At the r2SCAN level, Cs2LuF5 (#119) shows a unit cell volume of 369.0 Å³ and a number of atoms in the cell of 16. At the PET-OMAD-S (machine-learned potential) level, delafossite CuScO2 (#166) shows a unit cell volume (hexagonal axes) of 150.6 Å³ and a number of atoms in the cell of 12. According to BLYP, TiRuTe (#216) has a unit cell volume of 244.2 Å³ and a number of formula units Z of 4. According to r2SCAN, P3N3F6 (#62) has a unit cell volume of 719.5 Å³ and a number of atoms in the cell of 48. At the r2SCAN level, Rb2K2RuO4 (#12) shows a unit cell volume (Z = 2) of 360.7 Å³. According to PBE, LuFe2O4 (#166) has a unit cell volume (hexagonal axes, Z = 3) of 257.9 Å³. At the r²SCAN+rVV10 level, rock-salt SnSe (Fm-3m) shows a unit cell volume (Z = 4) of 214.4 Å³. At the rev-vdW-DF2 level, Ga2Sb4N3P3 (#156) shows a unit cell volume of 244.7 Å³ and a number of formula units Z of 1. At the MACE-MPA-0+D3(BJ) (machine-learned potential) level, In4Al4NAs7 (#160) shows a unit cell volume (hexagonal axes, 48 atoms) of 1139 Å³. At the PBEsol level, Pt2GaAl2 (P3m1) shows a unit cell volume of 79.69 Å³ and a number of formula units Z of 1. According to r2SCAN, Cu2Fe2TeO6 (#12) has a unit cell volume (Z = 2) of 257.6 Å³ and a volume per atom of 11.71 Å³. According to PBEsol, Rb3CdH5 (I4/mcm) has a unit cell volume of 740.6 Å³ and a number of formula units Z of 4. According to r2SCAN, Cu2Ge3Se5 (#166) has a unit cell volume (hexagonal axes, Z = 3) of 580.6 Å³. At the RPBE level, ZrSiO4 (#119) shows a unit cell volume (12 atoms) of 142.2 Å³. At the r2SCAN level, Zr4TiN5 (#87) shows a unit cell volume of 232.2 Å³ and a number of formula units Z of 2. At the HSEsol level, Mo2Sn3Si (#42) shows a unit cell volume of 449.5 Å³ and a number of formula units Z of 4.